Calculated properties

Crystal & Space group & Theory & Remark & Net moment per formula unit [μB] \\
\hline
orthorhombic CsY3ThCoNi2C9 & No. 31 & r2SCAN meta-GGA & - & 0.00 \\
cubic NbBe & No. 221 & r²SCAN+rVV10 & - & 0.00 \\
orthorhombic VW3Cr2B4 & No. 38 & r2SCAN meta-GGA & - & 0.00 \\
tetragonal Mn2Co & No. 139 & r2SCAN meta-GGA & - & 0.00 \\
triclinic K2Nb2MoO9 & No. 2 & r2SCAN meta-GGA & - & 0.00 \\
hexagonal CsVF4 & No. 189 & HSE03 & another spin order may be lower & 2.00 \\
NaPb5 & Cmmm & r2SCAN meta-GGA & - & 0.00 \\
cubic Ta7W & No. 229 & r2SCAN meta-GGA & - & 0.00 \\